DFT results

According to r2SCAN, tetragonal cobalt(II) bromide (No. 122) has an average volume per atom of 30 Å^3/atom.